Calculated properties

[GFN1-xTB (tight binding)] orthorhombic Cu4CdHgBr8 in Amm2: unit cell volume = 783.5 Å³, number of formula units Z = 2
[GFN1-xTB (tight binding)] monoclinic Ga4Al2As5Sb in Pm: volume of the unit cell (12 atoms) = 287.6 Å³
[r2SCAN+rVV10] orthorhombic Na3LaSb2 in Amm2: unit cell volume (Z = 6) = 1060 Å³
[PET-MAD-S 1.6 (machine-learned potential)] InAl2PSb2 in P3m1: volume of the conventional unit cell (Z = 1) = 168.1 Å³, volume per atom = 28.02 Å³
[optB88-vdW] tetragonal HfNbAg in P4/nmm: unit cell volume = 115.0 Å³, number of formula units Z = 2
[r²SCAN] hexagonal BaSiS3 in P63/mmc: unit-cell volume = 224.3 Å³, number of atoms in the cell = 10
[r2SCAN+D3(BJ)] C4H8N3O4As in P1: unit cell volume (Z = 1) = 192.0 Å³
[rev-vdW-DF2] A15 niobium-germanium: conventional cell volume (8 atoms) = 135.4 Å³
[PBE] trigonal YTiZr2 in P3m1: unit cell volume = 284.6 Å³, number of formula units Z = 3, volume per atom = 23.71 Å³
[r2SCAN+rVV10] BiVO4 in Pbcn: unit-cell volume = 314.2 Å³, number of formula units Z = 4, volume per atom = 13.09 Å³
[r²SCAN] orthorhombic ZrPdSi in Pnma: cell volume V (12 atoms) = 197.0 Å³
[PBE] FeZn13 in C2/m: unit-cell volume = 409.6 Å³, number of atoms in the cell = 28
[PET-OMat-S (machine-learned potential)] orthorhombic BaCu2Se2 in Pnma: cell volume V = 441.5 Å³, number of atoms in the cell = 20
[r2SCAN+U] orthorhombic MnO (manganese monoxide) in Amm2: cell volume (Z = 14) = 363.7 Å³
[SevenNet-l3i5 (machine-learned potential)] orthorhombic BaNi2Zn3 in Cmcm: unit cell volume = 437.4 Å³, number of formula units Z = 4
[PBE+D3(BJ)] Cu2ZnGeTe4 in I-42m: conventional cell volume = 439.8 Å³, number of atoms in the cell = 16
[r²SCAN] AcB6 in Pm-3m: volume of the unit cell (Z = 1) = 74.27 Å³
[mBEEF] rhombohedral CdScAsS in R3m: unit cell volume (hexagonal axes) = 329.5 Å³, number of atoms in the cell = 12
[r2SCAN+rVV10] orthorhombic ScIrS3 in Pnma: cell volume (Z = 4) = 342.8 Å³, volume per atom = 17.14 Å³
[r2SCAN+rVV10] monoclinic VO2(ClO2) in P21: cell volume V = 158.2 Å³, number of atoms in the cell = 12
[PBEsol] hexagonal Zr3Rh2In3 in P-62m: conventional cell volume (Z = 1) = 156.3 Å³, volume per atom = 19.54 Å³
[PBEsol] Rb2K2Au4SeS3 in Imm2: volume of the unit cell = 692.0 Å³, number of formula units Z = 2
[r²SCAN] tetragonal TlBO2 (thallium metaborate) in P41: unit cell volume (32 atoms) = 517.1 Å³
[r2SCAN+rVV10] monoclinic CmPS3 in P21/m: unit-cell volume = 203.2 Å³, number of atoms in the cell = 10